Calculations on rock-salt gadolinium mononitride with AM05 yield a net magnetic moment of 7.0 μB/formula unit. Calculations on Rb2RuI6 (space group Fm-3m) with GGA-PBEsol (remark: doubtful: the smearing may have much effect on the result; another spin order may be lower) yield a total spin moment per formula unit of 1.96 μB. With r2SCAN meta-GGA, we obtain for Na₃Mg₂SbO₆ (space group C2/m) a total spin moment of 0.00 μB per formula unit. Calculations on Hf₂VS₂Se₃Te (space group Cm) with HSE06+D3(BJ) (remark: another spin order may be lower) yield a total spin moment of 1.46 μB per formula unit. With r2SCAN meta-GGA, we obtain for YCuS₂ (space group P3m1) a total spin moment of 0.00 μB per formula unit. Calculations on FeCo5Ni12 (space group Cmmm) with r2SCAN meta-GGA yield a net magnetic moment of 20.43 μB per formula unit. With r2SCAN meta-GGA, we obtain for CeAu₄Zn₂ (space group I4/mmm) (remark: other calculations of this phase find no net moment) a M_tot per f.u. of 0.94 Bohr magnetons. Calculations on MgHfN₂ (space group I4₁/amd) with HSEsol yield a total magnetic moment per formula unit of 0.00 μB. Calculations on Sr₂La₂P₃H (space group P4/mmm) with HSE06 hybrid DFT yield a net magnetic moment of 0.00 μB per formula unit. With r2SCAN meta-GGA, we obtain for Ba₂PtGaO₆ (space group R3̄m) a total spin moment of 1.0 μB/formula unit. With r2SCAN meta-GGA, we obtain for Na₃Ba(O₂)₄ (space group I4/mmm) a net magnetic moment of 3.0 μB/formula unit. With DFT-LDA, we obtain for Ni3Ru (space group R-3m) (remark: another spin order may be lower) a magnetic moment per formula unit of 1.00 μB. Calculations on VFe5 (space group Cmmm) with GGA-PBEsol (remark: doubtful; another spin order may be lower) yield a magnetic moment per formula unit of 9.15 μB. Calculations on K₂Mn(SO₄)₂·4H₂O (space group P1̄) with r2SCAN+U yield a total magnetic moment per formula unit of 5.0 μB. Calculations on PdSnS (space group P2₁3) with r2SCAN+rVV10 yield a total spin moment of 0.00 μB/formula unit. Calculations on Sr3Pd2 (space group P63/mmc) with r2SCAN meta-GGA yield a net magnetic moment of 0.00 μB per formula unit. Calculations on TmAu3Al7 (space group R-3c) with r2SCAN meta-GGA (remark: 4f moments left out) yield a net magnetic moment of 0.00 μB/formula unit. Calculations on YFeNi₄ (space group P6̄m2) with r2SCAN meta-GGA yield a total magnetic moment of 4.42 μB per formula unit. Calculations on TiWSi (space group Fmmm) with r2SCAN meta-GGA yield a M_tot per f.u. of 0.00 Bohr magnetons. With r2SCAN meta-GGA, we obtain for Sc3AsS2 (space group Immm) a total magnetic moment of 0.00 μB per formula unit. With r2SCAN+rVV10, we obtain for RaAc₂Te₃S₃ (space group Pmmn) a magnetic moment of 0.00 μB/formula unit. Calculations on Bi₂NiAlO₆ (space group R3) with r2SCAN+U yield a total spin moment of 0.00 μB per formula unit. Calculations on GdCoOs (space group Imma) with r2SCAN meta-GGA yield a total magnetic moment of 5.6 μB per formula unit. Calculations on Ni₄Pd (space group R3̄m) with r2SCAN+rVV10 yield a magnetic moment of 3.32 μB per formula unit. Calculations on Co₂Nb₄S₁₃ (space group C2/m) with r2SCAN+rVV10 yield a magnetic moment of 0.00 μB per formula unit. Calculations on Na₅LiSi₂O₇ (space group P1) with r2SCAN meta-GGA yield a total spin moment of 0.00 μB per formula unit. Calculations on GdPt₂Ga₂ (space group P4/nmm) with r2SCAN meta-GGA yield a total magnetic moment per formula unit of 0.00 μB. Calculations on Ag8BiZn16Ga7S32 (space group I-42m) with r2SCANh yield a total magnetic moment of 0.00 μB per formula unit. With r2SCANh, we obtain for Mg₃In₂Se₆ (space group R3̄m) a net moment of 0.00 μB/formula unit. Calculations on Pr₂NiZrO₆ (space group P2₁/c) with r2SCAN+U (remark: 4f moments left out) yield a total magnetic moment of 0.00 μB/formula unit. With LAK, we obtain for BFO (space group R3m) (remark: other calculations of this phase find no net moment) a total spin moment per formula unit of 4.97 μB. With r2SCAN meta-GGA, we obtain for Cs₂(HF₂)Br (space group P4/mmm) a total magnetic moment per formula unit of 0.00 μB.